First-principles data

## LaPt2Sn2 [P21/m]
DFT (r2SCAN) results
colour CIELAB (L*): 76
colour CIELAB (a*): 0.00
colour CIELAB (b*): 13
colour CIELAB (C*): 13

## β-NiUO4
r²SCAN+U results
mean spins with what they induce (Ni): 2 μB

## InGa2AlP3Sb [Cm]
DFT-PBEsol results
formation energy: -0.26 eV/atom

## Sr2CuAu3Al4 [P-4m2]
DFT (r2SCAN) results
formation energy: -0.59 eV/atom

## Y6SnP2S3 [C2/m]
DFT (r2SCAN) results
plasma frequency: 3.73 eV
rms Fermi velocity: 6.36 ×10⁵ m/s
resistivity times mean free path: 24.2 ×10⁻¹⁶ Ω m²
lowest plasma frequency: 3.49 eV
highest plasma frequency: 3.92 eV
resistivity times mean free path along best axis: 22.6 ×10⁻¹⁶ Ω m²

## SrBiAs [Cmcm]
r²SCAN+rVV10 results
reflectance (450 nm): 43 %
reflectance (550 nm): 61 %
reflectance (633 nm): 65 %
reflectance (650 nm): 66 %

## Ba2Au3Zn2 [Cmcm]
DFT (r2SCAN) results
states at the Fermi level per eV per atom of its element (Ba 5d): 0.75
states at the Fermi level per eV per atom of its element (Au 5d): 0.045
states at the Fermi level per eV per atom of its element (Zn 3d): 0.005

## MgMnAlS4 [Imma]
DFT (r2SCAN) results
field gradient Vzz (Mg): 0.18 ×10²¹ V/m²
field gradient's asymmetry (Mg): 0.08
quadrupole coupling size (Mg): 0.889 MHz
highest NQR line (Mg): 0.266 MHz
field gradient Vzz (Mn): 1.67 ×10²¹ V/m²
field gradient's asymmetry (Mn): 0.36

## CaMnAsH [P4/nmm], neutral Ca-site vacancy (V(Ca)), 32-atom cell
DFT (r2SCAN) results
mean outward shift of the defect site's first shell of neighbours: 0.239 Å
largest shift of a host atom: 0.241 Å

## AcOH [R-3m]
hybrid DFT (HSE06) results
calculated smallest direct gap: 4.861 eV

## CaYPuO6 [P-31c]
r²SCAN shifted to the HSE06 gap results
refractive index at 589 nm (across c): 2.29
refractive index at 589 nm (along c): 2.09

## TlPrTe2 [R-3m]
hybrid DFT (HSE06) results
undoped Seebeck coefficient (a, 600 K): 107 μV/K
undoped Seebeck coefficient (a, 900 K): 37 μV/K
undoped Seebeck coefficient (c, 600 K): 745 μV/K
undoped Seebeck coefficient (c, 900 K): 532 μV/K

## C6H5NO7PbS [P-1]
r²SCAN+rVV10 results
energy above hull: 331 meV/atom
cohesive energy: 4.83 eV/atom
density: 3.24 g/cm³
formation energy with spin-orbit coupling: -0.581 eV/atom

## amorphous Co34Fe53Zr13
DFT (r2SCAN) results
remark: a learned potential made the glass; some cells are partly ordered; this method failed its lab check
vibrational thermal conductivity at 300 K: 0.83 W/(m K)

## Mo2B/ZnO(0001) metal-semiconductor junction
r²SCAN with HSE06 band edges results
remark: this method failed its lab check
electron barrier: -0.52 eV
hole barrier: 3.02 eV

## TiMo2GaC2 [P63/mmc]
DFT (r2SCAN) results
nearest neighbours (Mo–C): 2.12 Å
nearest neighbours (Ti–C): 2.15 Å
nearest neighbours (Mo–Ga): 2.75 Å